DFT results

When a silicon atom occupying a gallium lattice site (SiGa) in ordered GaSb0.75As0.25 (P-43m) (at the defect's most favorable μ limit) is calculated with r2SCAN+rVV10 with HSE06 band edges (remark: further charges may be stable), the formation energy with Fermi level in mid gap is 0.56 eV.